DFT results

the copper aluminum telluride CuAlTe2 [P-4m2] was studied in r²SCAN, where its unit-cell volume equals 109.5 Å³ and its number of formula units Z equals 1.
Within r²SCAN, BeHf6N4 [C2/m] is found to have a unit cell volume (Z = 2) of 293.3 Å³.
Ca3Sb2S4Te2 [R-3m] was studied in DFT-LDA, where its cell volume (hexagonal axes, 33 atoms) equals 828.8 Å³.
Within r²SCAN, Sc2ZrTi2N5 [C2/m] is found to have a cell volume of 214.2 Å³, a number of atoms in the cell of 20 and a volume per atom of 10.71 Å³.
chalcopyrite LiInSe2 was studied in HSE06+D3, where its conventional cell volume (Z = 4) equals 395.5 Å³.
Within MACE-MPA-0 (machine-learned potential), Zn8S4Se3Te [P3m1] is found to have a cell volume V (16 atoms) of 361.7 Å³ and a volume per atom of 22.61 Å³.
Within MACE-MPA-0 (machine-learned potential), Sr2GeMnO6 [P-3m1] (remark: not the ground state) is found to have a conventional cell volume of 130.3 Å³, a number of atoms in the cell of 10 and a volume per atom of 13.03 Å³.
intermetallic RuFe3Sn4 [R3] was studied in PET-OMat-S (machine-learned potential), where its volume of the unit cell (hexagonal axes) equals 413.1 Å³ and its number of atoms in the cell equals 24.
AlSb2O4Br [P4/mmm] was studied in r²SCAN, where its cell volume (Z = 1) equals 116.2 Å³.
Within GGA-PBEsol, CoAg5Al [I4mm] is found to have a volume of the conventional unit cell (14 atoms) of 217.7 Å³.
cubic HgF2 was studied in DFT-LDA, where its conventional cell volume (12 atoms) equals 162.1 Å³ and its volume per atom equals 13.51 Å³.
intermetallic CeSn3 [Pm-3m] was studied in GGA-PBE, where its cell volume equals 105.1 Å³ and its number of atoms in the cell equals 4.
Within GGA-PBEsol, ordered In0.5Ga0.5Sb [P3m1] is found to have a cell volume V (4 atoms) of 126.3 Å³ and a volume per atom of 31.58 Å³.
TlAgF6 [P21/c] was studied in r²SCAN, where its unit cell volume (Z = 2) equals 226.6 Å³.
the scandium oxide Sc2O [P6_3mc] was studied in GGA-PBEsol, where its volume of the conventional unit cell (6 atoms) equals 91.25 Å³.
Within r²SCAN+rVV10, IrSBr5 [P-1] is found to have a unit-cell volume of 405.0 Å³ and a number of formula units Z of 2.
the cerium ruthenium germanide CeRuGe [P4/nmm] was studied in r²SCAN, where its conventional cell volume equals 126.4 Å³, its number of atoms in the cell equals 6 and its volume per atom equals 21.06 Å³.
Within PET-MAD-S 1.6 (machine-learned potential), titanite-type CaGe2O5 [C2/c] is found to have a volume of the unit cell of 364.5 Å³ and a number of formula units Z of 4.
cubic perovskite CsPbBr3 was studied in GGA-PBEsol, where its unit cell volume (5 atoms) equals 203.2 Å³.
GeSbSe4 [P-1] was studied in r²SCAN+rVV10, where its conventional cell volume (Z = 4) equals 698.2 Å³.
Within r²SCAN+D3(BJ), NaGaH4 [Cmcm] is found to have a conventional cell volume of 301.0 Å³ and a number of atoms in the cell of 24.
intermetallic CoNiAl2 [P4/mmm] was studied in EAM (force field), where its volume of the conventional unit cell equals 46.32 Å³ and its number of formula units Z equals 1.
Within rev-vdW-DF2, the zirconium sulfide ZrS3 [P2_1/m] is found to have a volume of the unit cell (Z = 2) of 165.7 Å³.
Within r²SCAN, Na2Rh3O6 [C2/m] is found to have a unit cell volume of 257.4 Å³, a number of formula units Z of 2 and a volume per atom of 11.70 Å³.
the cobalt vanadium tungsten nitride CoVWN4 [I-4] was studied in r²SCAN, where its unit cell volume (14 atoms) equals 182.0 Å³.
Within r²SCAN+rVV10, the scandium ruthenium carbide Sc3RuC4 [Immm] is found to have a conventional cell volume of 182.9 Å³ and a number of formula units Z of 2.
AgPo [P6_3/mmc] was studied in r²SCAN, where its unit cell volume equals 107.9 Å³ and its number of formula units Z equals 2.
Within r²SCAN, intermetallic La3Rh2Ga3 [P-62m] is found to have a cell volume V (Z = 1) of 198.3 Å³ and a volume per atom of 24.79 Å³.
Within GGA-PBE, AlGaS3 [R3c] is found to have a conventional cell volume (hexagonal axes) of 542.6 Å³, a number of atoms in the cell of 30 and a volume per atom of 18.09 Å³.
Within r²SCAN, Tl2FePu3O12 [C2/m] is found to have a unit cell volume (36 atoms) of 619.6 Å³.
Within r²SCAN, the copper aluminum fluoride CuAlF6 [R-3] is found to have a volume of the unit cell (hexagonal axes, Z = 3) of 254.0 Å³ and a volume per atom of 10.58 Å³.
Within r²SCAN, Zr6CN5 [R32] is found to have a unit cell volume (hexagonal axes) of 451.0 Å³ and a number of atoms in the cell of 36.